{"formula": "rhombohedral Ni10Si2AsO16", "sg": "R-3m, #166", "xc": "r²SCAN+U", "remark": "the magnetic order is undecided", "maximum on-site magnetic moment [μB]": 1.68, "spontaneous magnetization [T]": 0.31, "unsigned degree of spin polarisation at E_F [%]": 0.00, "E(lowest non-FM order) − E(FM) [meV per magnetic atom]": -34}
{"formula": "hexagonal YMgFe2", "sg": "P63/mmc, #194", "xc": "r2SCAN", "maximum on-site magnetic moment [μB]": 2.77, "spontaneous magnetization [T]": 0.00, "unsigned degree of spin polarisation at E_F [%]": 0.00, "E(lowest non-FM order) − E(FM) [meV per magnetic atom]": -9}